Calculated properties

HfRh₂Zn (I4/mmm), constrained to the TaRh₂Zn lattice by PBEsol+DMFT => electronic heat capacity coefficient 3.824 mJ/(mol K²)
AgRuGa (Pmmm) by PBEsol+DMFT => electronic heat capacity coefficient 4.656 mJ/(mol K²)
SrIrRhS₆ (P312) by PBEsol+DMFT => electronic heat capacity coefficient 7.335 mJ/(mol K²)
Co₇Pt (Immm) by PBEsol+DMFT => electronic heat capacity coefficient 144.96 mJ/(mol K²)